Computed values

formula; space group; functional; result
TiVCN; P4mm; SOGGA; unit cell volume (8 atoms) 72.23 Å³
PaNiP; P63/mmc; r2SCAN meta-GGA; "conventional cell volume 100.3 Å³; number of formula units Z 2"